DFT results

Calculations on HfPu2Rb2S6 (space group #12) with r²SCAN+rVV10 yield a magnitude of the Hf quadrupole coupling constant of 191 MHz and a highest-frequency Hf NQR line of 40.8 MHz.